With r2SCAN with HSE06 band edges, we obtain for a selenium atom occupying a sulfur lattice site in RbPt2S3 (R-3m, No. 166) (in the growth environment that most promotes this defect) a formation energy at the VBM for charge state 0 of 0.06 eV, a formation energy at the VBM for charge state -1 of 2.59 eV and a formation energy at the VBM for charge state -2 of 5.37 eV.

With r2SCAN with HSE06 band edges, we obtain for interstitial oxygen in V2Te2O9 (P2_1/c, No. 14) (in the growth environment that most promotes this defect) (remark: further charges may be stable) a formation energy at the VBM for charge state +4 of -1.28 eV, a formation energy at the VBM for charge state +1 of 1.59 eV and a formation energy at the VBM for charge state 0 of 2.27 eV.

With r2SCAN with HSE06 band edges, we obtain for a nitrogen atom occupying an oxygen lattice site in CeSiO4 (I4_1/amd, No. 141) (in the growth environment that most promotes this defect) a formation energy at the VBM for charge state +1 of 2.14 eV, a formation energy at the VBM for charge state 0 of 3.58 eV and a formation energy at the VBM for charge state -1 of 5.58 eV.

Calculations on a magnesium atom occupying a lithium lattice site in LiCuO (I4/mmm, No. 139) (in the growth environment that most promotes this defect) with r2SCAN with HSE06 band edges yield a formation energy at the VBM for charge state +1 of 0.77 eV and a formation energy at the VBM for charge state 0 of 2.90 eV.